Calculated properties

DFT-PBEsol gives PrPtPb (space group F-43m) an incompressibility of 84 GPa.